DFT results

[DFT-HSE06] MnNb2O6 in C2/m: unit-cell volume = 228.9 Å³, number of atoms in the cell = 18
[MACE-MPA-0 (machine-learned potential)] Ba3Ca5Cd2 in P1: unit-cell volume = 425.2 Å³, number of formula units Z = 1